Compound	Space group	Functional	Remark	Result
Zn2CuSr2P3	P63/mmc, No. 194	r2SCAN + SOC	The undoped crystal's own electrons and holes change the coefficient by 10 μV/K or more up to 10¹⁹ per cm³ at 600 K and up to 10²⁰ at 900 K, and the second set's often at heavier doping and lower temperature too. Those values hang on the gap, and on giving electrons and holes the same relaxation time. r2SCAN usually makes a gap too narrow. HSE06 gives these bands a gap of 0.81 eV	undoped Seebeck coefficient (300 K) 94 μV/K
Cr4BiAgO14	I4, No. 79	r2SCAN + SOC	The holes are so heavy that they may hop rather than move in bands, which the calculation assumes	undoped Seebeck coefficient (900 K) -850 μV/K
GeTe	Pnma	r2SCAN + SOC	The undoped crystal's own electrons and holes change the coefficient by 10 μV/K or more up to 10¹⁹ per cm³ at 600 K and up to 10²⁰ at 900 K, and the second set's often at heavier doping and lower temperature too. Those values, of which some even have their sign reversed, hang on the gap, and on giving electrons and holes the same relaxation time. r2SCAN usually makes a gap too narrow. HSE06 gives these bands a gap of 0.48 eV	undoped Seebeck coefficient (300 K) -67 μV/K; undoped Seebeck coefficient (600 K) -51 μV/K; undoped Seebeck coefficient (900 K) -54 μV/K
MgSiAsP	I212121	HSE06 + SOC	-	undoped Seebeck coefficient (a, 900 K) -441 μV/K; undoped Seebeck coefficient (b, 900 K) -443 μV/K; undoped Seebeck coefficient (c, 900 K) -428 μV/K
Ru2B3	P63/mmc	r2SCAN + SOC	The undoped crystal's own electrons and holes change the coefficient by 10 μV/K or more up to 10²¹ per cm³ at 300 K, up to 10²¹ at 600 K and up to 10²¹ at 900 K, and the second set's often at heavier doping and lower temperature too. Those values hang on the overlap, and on giving electrons and holes the same relaxation time. r2SCAN can close a real gap	undoped Seebeck coefficient (c, 600 K) 11 μV/K; undoped Seebeck coefficient (c, 900 K) 15 μV/K
CuBiLa2S5	Pnma, No. 62	r2SCAN + SOC	The undoped crystal's own electrons and holes change the coefficient by 10 μV/K or more up to 10¹⁸ per cm³ at 900 K, and the second set's often at heavier doping and lower temperature too. Those values hang on the gap, and on giving electrons and holes the same relaxation time. r2SCAN usually makes a gap too narrow. HSE06 gives these bands a gap of 1.56 eV	undoped Seebeck coefficient (600 K) -371 μV/K; undoped Seebeck coefficient (900 K) -295 μV/K
Hg5Te4S	R3m, No. 160	r2SCAN + SOC	The undoped crystal's own electrons and holes change the coefficient by 10 μV/K or more up to 10¹⁹ per cm³ at 300 K, up to 10²⁰ at 600 K and up to 10²⁰ at 900 K, and the second set's often at heavier doping and lower temperature too. Those values, of which some even have their sign reversed, hang on the gap, and on giving electrons and holes the same relaxation time. r2SCAN usually makes a gap too narrow	undoped Seebeck coefficient (300 K) 13 μV/K; undoped Seebeck coefficient (900 K) -3 μV/K
Cs2P3	Fmmm, No. 69	HSE06 + SOC	-	undoped Seebeck coefficient (900 K) -51 μV/K